First-principles data

r²SCAN run on Co2Ni (I41/amd, no. 141) finished: imaginary part of the dielectric constant due to interband transitions at 0.5 eV = 83, imaginary part of the dielectric constant due to interband transitions at 0.75 eV = 51, imaginary part of the dielectric constant due to interband transitions at 1 eV = 34, imaginary part of the dielectric constant due to interband transitions at 1.25 eV = 27, imaginary part of the dielectric constant due to interband transitions at 1.5 eV = 24, imaginary part of the dielectric constant due to interband transitions at 2 eV = 19
r²SCAN run on Y4N3S (R-3m, no. 166) finished: imaginary part of the dielectric constant due to interband transitions at 3 eV = 1.2, imaginary part of the dielectric constant due to interband transitions at 5 eV = 5.0
r²SCAN run on Sc11Pt4Al9 (Cmmm, no. 65) finished: imaginary part of the dielectric constant due to interband transitions at 3 eV = 13, imaginary part of the dielectric constant due to interband transitions at 5 eV = 8.9
r²SCAN run on IrInGe (P4/nmm, no. 129) finished: imaginary part of the dielectric constant due to interband transitions at 3 eV = 12, imaginary part of the dielectric constant due to interband transitions at 5 eV = 7.4
r²SCAN run on Mo2Rh9Zn (P4/mmm, no. 123) finished: imaginary part of the dielectric constant due to interband transitions at 3 eV = 23, imaginary part of the dielectric constant due to interband transitions at 5 eV = 6.7
r²SCAN run on Y6IrCu5 (Cmmm, no. 65) finished: imaginary part of the dielectric constant due to interband transitions at 3 eV = 7.7, imaginary part of the dielectric constant due to interband transitions at 5 eV = 10
r²SCAN+rVV10 run on Fr2Hg3Po2 (C2/m) finished: imaginary part of the dielectric constant due to interband transitions at 3 eV = 7.4, imaginary part of the dielectric constant due to interband transitions at 5 eV = 4.6
r²SCAN run on lithium ytterbium sulfide (LiYbS2) (R-3m, no. 166) finished: imaginary part of the dielectric constant due to interband transitions at 0.5 eV = 2.3, imaginary part of the dielectric constant due to interband transitions at 0.75 eV = 12, imaginary part of the dielectric constant due to interband transitions at 1 eV = 6.7, imaginary part of the dielectric constant due to interband transitions at 1.25 eV = 3.5, imaginary part of the dielectric constant due to interband transitions at 1.5 eV = 1.8, imaginary part of the dielectric constant due to interband transitions at 2 eV = 1.2
r²SCAN run on Hf3ZrCN3 (Pm-3m, no. 221) finished: imaginary part of the dielectric constant due to interband transitions at 0.5 eV = 76, imaginary part of the dielectric constant due to interband transitions at 0.75 eV = 19, imaginary part of the dielectric constant due to interband transitions at 1 eV = 5.7, imaginary part of the dielectric constant due to interband transitions at 1.25 eV = 2.9, imaginary part of the dielectric constant due to interband transitions at 1.5 eV = 2.5, imaginary part of the dielectric constant due to interband transitions at 2 eV = 2.2
r²SCAN run on Sc2Pt2Si (C2/c, no. 15) finished: imaginary part of the dielectric constant due to interband transitions at 0.5 eV = 77, imaginary part of the dielectric constant due to interband transitions at 0.75 eV = 58, imaginary part of the dielectric constant due to interband transitions at 1 eV = 35, imaginary part of the dielectric constant due to interband transitions at 1.25 eV = 28, imaginary part of the dielectric constant due to interband transitions at 1.5 eV = 21, imaginary part of the dielectric constant due to interband transitions at 2 eV = 17
r²SCAN run on PtCu5Zn6 (Immm, no. 71) finished: imaginary part of the dielectric constant due to interband transitions at 0.5 eV = 181, imaginary part of the dielectric constant due to interband transitions at 0.75 eV = 53, imaginary part of the dielectric constant due to interband transitions at 1 eV = 22, imaginary part of the dielectric constant due to interband transitions at 1.25 eV = 11, imaginary part of the dielectric constant due to interband transitions at 1.5 eV = 6.3, imaginary part of the dielectric constant due to interband transitions at 2 eV = 3.0
r²SCAN run on RuIrPd (P3m1, no. 156) finished: imaginary part of the dielectric constant due to interband transitions at 0.5 eV = 200, imaginary part of the dielectric constant due to interband transitions at 0.75 eV = 126, imaginary part of the dielectric constant due to interband transitions at 1 eV = 85, imaginary part of the dielectric constant due to interband transitions at 1.25 eV = 69, imaginary part of the dielectric constant due to interband transitions at 1.5 eV = 54, imaginary part of the dielectric constant due to interband transitions at 2 eV = 35
r²SCAN run on LaIr6Si4 (P-6m2) finished: imaginary part of the dielectric constant due to interband transitions at 0.5 eV = 36, imaginary part of the dielectric constant due to interband transitions at 0.75 eV = 28, imaginary part of the dielectric constant due to interband transitions at 1 eV = 22, imaginary part of the dielectric constant due to interband transitions at 1.25 eV = 22, imaginary part of the dielectric constant due to interband transitions at 1.5 eV = 20, imaginary part of the dielectric constant due to interband transitions at 2 eV = 18
r²SCAN run on Pd4Pt4Sb (I4/mmm, no. 139) finished: imaginary part of the dielectric constant due to interband transitions at 3 eV = 11, imaginary part of the dielectric constant due to interband transitions at 5 eV = 5.3
r²SCAN run on LaAu5 (P6/mmm) finished: imaginary part of the dielectric constant due to interband transitions at 3 eV = 9.0, imaginary part of the dielectric constant due to interband transitions at 5 eV = 6.2
r²SCAN run on NbW4Si10 (I4/mmm) finished: imaginary part of the dielectric constant due to interband transitions at 3 eV = 23, imaginary part of the dielectric constant due to interband transitions at 5 eV = 23
r²SCAN run on Heusler ErPd2Sn finished: imaginary part of the dielectric constant due to interband transitions at 0.5 eV = 39, imaginary part of the dielectric constant due to interband transitions at 0.75 eV = 36, imaginary part of the dielectric constant due to interband transitions at 1 eV = 22, imaginary part of the dielectric constant due to interband transitions at 1.25 eV = 16, imaginary part of the dielectric constant due to interband transitions at 1.5 eV = 30, imaginary part of the dielectric constant due to interband transitions at 2 eV = 13
r²SCAN run on Mg3AuGa3 (C2/m) finished: imaginary part of the dielectric constant due to interband transitions at 0.5 eV = 100, imaginary part of the dielectric constant due to interband transitions at 0.75 eV = 53, imaginary part of the dielectric constant due to interband transitions at 1 eV = 34, imaginary part of the dielectric constant due to interband transitions at 1.25 eV = 24, imaginary part of the dielectric constant due to interband transitions at 1.5 eV = 24, imaginary part of the dielectric constant due to interband transitions at 2 eV = 28
r²SCAN run on Li3Ni3Sn2 (R3m) finished: imaginary part of the dielectric constant due to interband transitions at 0.5 eV = 101, imaginary part of the dielectric constant due to interband transitions at 0.75 eV = 72, imaginary part of the dielectric constant due to interband transitions at 1 eV = 29, imaginary part of the dielectric constant due to interband transitions at 1.25 eV = 14, imaginary part of the dielectric constant due to interband transitions at 1.5 eV = 12, imaginary part of the dielectric constant due to interband transitions at 2 eV = 8.7
r²SCAN run on CaZn4Ge3 (P4/mmm, no. 123) finished: imaginary part of the dielectric constant due to interband transitions at 3 eV = 27, imaginary part of the dielectric constant due to interband transitions at 5 eV = 6.4
r²SCAN run on La4YS5 (I4/m) finished: imaginary part of the dielectric constant due to interband transitions at 3 eV = 1.9, imaginary part of the dielectric constant due to interband transitions at 5 eV = 4.0
r²SCAN run on YMgAg (Pnma, no. 62) finished: imaginary part of the dielectric constant due to interband transitions at 3 eV = 6.2, imaginary part of the dielectric constant due to interband transitions at 5 eV = 5.1
r²SCAN run on Ti6MoIr5 (Cmmm, no. 65) finished: imaginary part of the dielectric constant due to interband transitions at 3 eV = 21, imaginary part of the dielectric constant due to interband transitions at 5 eV = 14
r²SCAN run on Y2Au3Ga6 (P-62m, no. 189) finished: imaginary part of the dielectric constant due to interband transitions at 3 eV = 18, imaginary part of the dielectric constant due to interband transitions at 5 eV = 6.5
r²SCAN run on Cu12Ge3Si (P4/mmm, no. 123) finished: imaginary part of the dielectric constant due to interband transitions at 0.5 eV = 27, imaginary part of the dielectric constant due to interband transitions at 0.75 eV = 19, imaginary part of the dielectric constant due to interband transitions at 1 eV = 32, imaginary part of the dielectric constant due to interband transitions at 1.25 eV = 32, imaginary part of the dielectric constant due to interband transitions at 1.5 eV = 17, imaginary part of the dielectric constant due to interband transitions at 2 eV = 4.4
r²SCAN run on SmNi4Si (Cmmm, no. 65) finished: imaginary part of the dielectric constant due to interband transitions at 0.5 eV = 93, imaginary part of the dielectric constant due to interband transitions at 0.75 eV = 63, imaginary part of the dielectric constant due to interband transitions at 1 eV = 44, imaginary part of the dielectric constant due to interband transitions at 1.25 eV = 36, imaginary part of the dielectric constant due to interband transitions at 1.5 eV = 26, imaginary part of the dielectric constant due to interband transitions at 2 eV = 17
r²SCAN run on Ba2PdPtGa6 (R-3m) finished: imaginary part of the dielectric constant due to interband transitions at 0.5 eV = 23, imaginary part of the dielectric constant due to interband transitions at 0.75 eV = 39, imaginary part of the dielectric constant due to interband transitions at 1 eV = 35, imaginary part of the dielectric constant due to interband transitions at 1.25 eV = 36, imaginary part of the dielectric constant due to interband transitions at 1.5 eV = 38, imaginary part of the dielectric constant due to interband transitions at 2 eV = 30
r²SCAN run on LiYPt2Ga2 (P-3m1, no. 164) finished: imaginary part of the dielectric constant due to interband transitions at 0.5 eV = 60, imaginary part of the dielectric constant due to interband transitions at 0.75 eV = 42, imaginary part of the dielectric constant due to interband transitions at 1 eV = 30, imaginary part of the dielectric constant due to interband transitions at 1.25 eV = 15, imaginary part of the dielectric constant due to interband transitions at 1.5 eV = 12, imaginary part of the dielectric constant due to interband transitions at 2 eV = 14
r²SCAN run on Sc4Pt2Sn (P63/mmc) finished: imaginary part of the dielectric constant due to interband transitions at 0.5 eV = 70, imaginary part of the dielectric constant due to interband transitions at 0.75 eV = 64, imaginary part of the dielectric constant due to interband transitions at 1 eV = 48, imaginary part of the dielectric constant due to interband transitions at 1.25 eV = 27, imaginary part of the dielectric constant due to interband transitions at 1.5 eV = 19, imaginary part of the dielectric constant due to interband transitions at 2 eV = 12
r²SCAN run on Mg2InSn3 (P4/mmm, no. 123) finished: imaginary part of the dielectric constant due to interband transitions at 3 eV = 8.0, imaginary part of the dielectric constant due to interband transitions at 5 eV = 2.1
r²SCAN run on TlCu6O8I (Fm-3m) finished: imaginary part of the dielectric constant due to interband transitions at 3 eV = 6.0, imaginary part of the dielectric constant due to interband transitions at 5 eV = 5.0
r²SCAN run on NdRh3C (Pm-3m, no. 221) finished: imaginary part of the dielectric constant due to interband transitions at 3 eV = 17, imaginary part of the dielectric constant due to interband transitions at 5 eV = 11